- Fe2AlGe (Fmm2): PET-OMat-S (machine-learned potential) cell volume (Z = 16) 753.4 Å³, volume per atom 11.77 Å³
- ZrPdPt7 (Fmm2): GGA-PBEsol cell volume (36 atoms) 553.2 Å³
- Rb2MgVF6 (Fm-3m): r2SCAN+U cell volume 558.8 Å³, number of formula units Z 4
- ZrPtP (Pnma): GGA-PBEsol cell volume (Z = 4) 188.5 Å³, volume per atom 15.71 Å³